Compound; Symmetry; System; Theory; Remark; net magnetic moment μ [Bohr magnetons per atom]
GaCrV; C2/m, no. 12; -; r²SCAN; -; 0.0
Bi2Li2RbSbSe3S3; C2/m, no. 12; -; r²SCAN+rVV10; -; 0.0
Fe3O2(BO3); Pnma; -; r²SCAN+U; -; 0.0
CaOsRuO6; P312; on the lattice of SrOsRuO6; GGA-PBEsol; doubtful; 0.0
SrCrAsO6; P312; -; r²SCAN+U; -; 0.1
NiFe2W; I-4m2, no. 119; -; r²SCAN; -; 0.8
EuCuSCl; P4/nmm; -; r²SCAN; -; 1.7
CeGeO; I4/mmm, no. 139; -; r²SCAN; -; 0.0